First-principles data

DFT-PBEsol predicts that InAl2P2As in Imm2 has a unit cell volume of 272.7 Å³ and a number of formula units Z of 2.

DFT-PBE predicts that BeZnS2 in P-4m2 has a unit cell volume (Z = 1) of 68.79 Å³.

DFT-r2SCAN predicts that Hg3ZnSe4 in I-42m has a unit cell volume of 444.5 Å³ and a number of atoms in the cell of 16.

DFT-r2SCAN predicts that Sr4Nb2O9 in P-3m1 has a unit cell volume (15 atoms) of 230.6 Å³.

r2SCAN+D3(BJ) gives RbCuTe in P4/nmm a unit cell volume of 170.7 Å³, a number of atoms in the cell of 6 and a volume per atom of 28.45 Å³.

OFR2 gives TaTi3 in I4/mmm a unit cell volume of 137.8 Å³ and a number of formula units Z of 2.

MACE-MPA-0 (machine-learned potential) gives Cr3TiSi4 in R3 a unit cell volume (hexagonal axes, 24 atoms) of 315.0 Å³.

DFT-r2SCAN gives Mg3MnScN4 in P21/c a unit cell volume of 430.2 Å³ and a number of formula units Z of 4.